Calculated properties

monoclinic TiAl4MgY2O12 (Pm) was studied in r²SCAN, where its bulk modulus equals 213 GPa.

Within r²SCAN+rVV10, amorphous Sn65In20W15 oxide (remark: a learned potential made the glass) is found to have a mean Born effective charge of indium of 3.47 e, a mean Born effective charge of oxygen of -2.08 e, a mean Born effective charge of tin of 4.19 e and a mean Born effective charge of tungsten of 5.78 e.

monoclinic SnSrS2 (P21/m) was studied in PBEsol, where its min. optical phonon freq. at Γ (imag. as negative) equals 41.46 cm^-1.

tetragonal ZnCuNi2 (I4/mmm) was studied in r²SCAN, where its atomic volume equals 11.2 Å^3/atom.

triclinic CuBiBaF7 (P-1) was studied in r²SCAN (remark: the magnetic order is undecided), where its maximum magnetic moment on an individual atom equals 0.77 μ_B, its saturation magnetization equals 0.08 T and its energy of the lowest non-ferromagnetic order relative to the ferromagnetic state equals 0.0 meV per magnetic atom.

Within r²SCAN+rVV10, tetragonal HfLa4As5 (I4) is found to have an energy width ΔE of the hyperbolic window of 0.00 eV and an average imaginary part of the interband relative permittivity (800–2500 nm) of 3.0.

Within r²SCAN, ErMoC2 (Pnma) is found to have a modulus of rigidity (G) of 118 GPa, a Young modulus of 298 GPa, a ν of 0.27, a density ρ of 9.39 g cm⁻³, a K of 213 GPa and a universal elastic anisotropy (AU) of 0.09.

monoclinic silicon pyrophosphate (P21/c) was studied in r²SCAN, where its bulk/shear modulus ratio equals 1.53, its P-wave velocity VP equals 9.93 km s⁻¹, its speed of sound (transverse waves) equals 5.87 km s⁻¹, its mean sound speed equals 6.50 km s⁻¹, its Debye characteristic temperature equals 917 K and its κ_min equals 2.7 W m⁻¹ K⁻¹.

Within r²SCAN+U, rhombohedral CrSb3P6O24 (R3) is found to have an absolute value of the spin moment μS at the Cr site (SOC included) of 2.43 μ_B and a total ms (with SOC) of 3.00 μB per formula unit.

tetragonal Ga2PdZr (P4/mmm) was studied in r²SCAN, where its Zr-site Vzz equals 1.81 ×10²¹ V/m², its Zr quadrupolar asymmetry parameter ηQ equals 0.00, its magnitude of the Zr quadrupole coupling constant equals 7.71 MHz, its max. NQR freq. (Zr) equals 2.31 MHz, its Pd-site Vzz equals -0.52 ×10²¹ V/m² and its Pd quadrupolar asymmetry parameter ηQ equals 0.00.

Within r²SCAN+rVV10, orthorhombic Rb2SiAs2 (Ibam) (at 600 K) is found to have a median speed of heat-carrying phonons along the highest-κ direction of 2.3 km s⁻¹ and a median relaxation time of heat-carrying phonons along the highest-κ direction of 3.4 ps.

monoclinic Sn2SeS3 (Pm) was studied in HSE06 with spin–orbit coupling, where its intrinsic conductivity normalised by the scattering time τ along the axis of highest σ at 900 K equals 0.00049 ×10¹⁸ per Ω m s, its undoped conductivity-to-relaxation-time ratio in the second most conductive principal direction at 900 K equals 0.00031 ×10¹⁸ per Ω m s and its σ3/τ (undoped, 900 K) equals 0.00011 ×10¹⁸ per Ω m s.

orthorhombic PuSr2O4 (Pbam) was studied in r²SCAN+U, where its ΔEf equals -3.33 eV/atom.

Within r²SCAN, trigonal HgCd3S3Te (P3m1) (at 4 GPa) is found to have a unit-cell parameter a of 4.196 angstrom, a cell length c of 13.73 angstrom, a density ρ of 6.043 g cm⁻³, an average nearest-neighbor distance of 2.538 angstrom and a mean Hg-site bond distance (CN = 4) of 2.538 angstrom.

Within BEEF-vdW, Hg substituting for In in Ag2BiInS4 (Pmn21) (1 in 4) (remark: doubtful: the moment doesn't fit the electron count, so bands are partly filled on this k-mesh) is found to have a net spin magnetisation per cell of 0.834 μ_B and a max. atomic spin moment ms of 0.063 μ_B.

Within HISS, a (100) surface slab of PtCo2Fe (about 7 Å thick, with Cu for the outermost Fe) is found to have a DOS near EF (about ±0.2 eV) of 0.205 states/eV per atom, a spin polarisation of the electronic states near the Fermi level of -16.16 % and a max. atomic spin moment ms of 3.381 μ_B.